Calculations on GePb2Si2C4Sn (#1) (uniaxial [001] strain of +1%) with PET-MAD-S 1.6 (machine-learned potential) yield a lowest zone-centre optic mode frequency (negative when imaginary) of 85.12 cm^-1.
With DFT-PBEsol, we obtain for IrLaSiP (#129) a lowest zone-centre optic mode frequency (negative when imaginary) of 71.07 cm^-1, a basal-plane resistivity due to electron-phonon scattering at 300 K of 39.52 μΩ·cm, a c-axis electron-phonon resistivity at 300 K of 30.33 μΩ·cm, a dimensionless electron–phonon coupling λ_el-ph of 0.392 and an electronic mean free path ℓ at 300 K of 6.260 nm.
Calculations on the rubidium silver telluride RbAgTe (#194) with PET-OMat-S+D3(BJ) (machine-learned potential) yield a lowest zone-centre optic mode frequency (negative when imaginary) of 37.70 cm^-1.
With DFT-HSE06, we obtain for Pd3Sn intermetallic (#59) (fixed Cu3Sn cell) a lowest zone-centre optic mode frequency (negative when imaginary) of 91.35 cm^-1.